{"formula": "YOS", "sg": "Cmce", "case": "at 600 K", "xc": "r2SCAN", "lattice thermal conductivity [W m⁻¹ K⁻¹]": 3.4, "monoisotopic lattice thermal conductivity [W m⁻¹ K⁻¹]": 3.4, "lattice thermal conductivity κL for 100 nm grains [W m⁻¹ K⁻¹]": 3.0, "lattice thermal diffusivity [mm²/s]": 1.4, "CV [MJ/(m³ K)]": 2.38, "anharmonic phonon linewidth as a percentage of phonon frequency (weighted by heat capacity)": 4.2}
{"formula": "ZnInGaTe2Se2", "sg": "P1", "case": "at 300 K", "xc": "r²SCAN+rVV10", "a-axis lattice thermal conductivity [W m⁻¹ K⁻¹]": 4.4, "κL along b [W m⁻¹ K⁻¹]": 4.7, "lattice thermal conductivity κl in the c direction [W m⁻¹ K⁻¹]": 5.8}